compound	symmetry	method	cell volume [Å³]	number of formula units Z
Zn2SSe	P-4m2	DFT-PBE	87.37	1